DFT results

crystal	symmetry	case	functional	remark	result	measured
RbCrVCl6	No. 149	(11-20) surface, 9.3-Å-thick slab	DFT (LDA)	-	largest atomic spin magnetic moment 3.435 μ_B	-
Hf2TaVS4Se4	No. 12	-	rVV10	-	lowest Γ-point phonon frequency excluding acoustic modes (imaginary reported as negative) -41.82 cm^-1	-
Na3Mg2MoO6	No. 12	-	r²SCAN+U	-	formation energy relative to the convex hull 12 meV/atom; crystallographic density Dx 3.96 g/cm3	-
Ti3Ni7P4	C2/m	-	DFT (r2SCAN)	-	ΔEf -0.87 eV/atom	-
OsSi2	Fm-3m	on the lattice of FeSi2	hybrid DFT (HSE06)	-	lowest Γ-point phonon frequency excluding acoustic modes (imaginary reported as negative) 391.1 cm^-1	-
Pb4ZnSeTe4	R3m	-	DFT (r2SCAN)	-	hole effective mass mh* harmonically averaged over directions 0.513 m_e	-
BaSr5Au3	No. 10	-	DFT (r2SCAN)	-	mean atoms-in-molecules (AIM) charge on Ba 1.04 e; mean atoms-in-molecules (AIM) charge on Sr 1.13 e; mean atoms-in-molecules (AIM) charge on Au -2.23 e	-
FeRh2Ir	No. 139	-	DFT (r2SCAN)	-	Bader volume averaged over Fe sites 9.6 Å^3; Bader volume averaged over Rh sites 14.1 Å^3; Bader volume averaged over Ir sites 16.3 Å^3	-
ordered Mg0.2Cd0.8S	No. 160	conduction electrons	HSE06 + spin-orbit coupling	-	maximum power factor divided by relaxation time at 300 K 1.8 ×10¹⁰ W/(m K² s); maximum power factor divided by relaxation time at 600 K 4.8 ×10¹⁰ W/(m K² s); maximum power factor divided by relaxation time at 900 K 8.0 ×10¹⁰ W/(m K² s)	-
Ti2Ge	No. 140	(332) surface	DFT (r2SCAN)	-	WF 4.19 eV	-
Ba4PN	No. 10	-	DFT-PBEsol	without LO-TO splitting	highest phonon wavenumber at q = 0 (without LO–TO splitting) 270 cm^-1	-
bilayer SnPS3	-	-	r²SCAN+rVV10	this method failed a lab check: work of separation	reversible work of separation per unit interface area 0.216 J/m2	-
CuO	No. 12	-	hybrid DFT (HSE06)	-	largest unsigned sphere-projected magnetic moment among copper sites 0.72 μ_B; largest unsigned sphere-projected magnetic moment among oxygen sites 0.14 μ_B	CuO (monoclinic, C2/c): ordered moment = 0.6 μB (for Cu)
MgIrSn	F-43m	-	DFT (r2SCAN)	-	computed energy gap including spin-orbit interaction 0.00 eV	-
La5Cu2Al	No. 140	-	DFT (r2SCAN)	-	plasma energy ħω_p 2.30 eV; √⟨v_F²⟩ 2.28 ×10⁵ m/s; bulk resistivity × electron mean free path 23.8 ×10⁻¹⁶ Ω m²; smallest principal plasma frequency 2.20 eV; maximum plasma energy ħω_p 2.47 eV; product of bulk resistivity and mean free path (ρ0λ) along the optimal axis 21.7 ×10⁻¹⁶ Ω m²	-
Ti3Co13	No. 187	-	PBEsol+DMFT	-	largest paramagnetic-state d-shell local moment at long times 0.628 μ_B; largest unscreened (instantaneous) d-shell local moment 1.615 μ_B; quasiparticle mass enhancement 1.856	-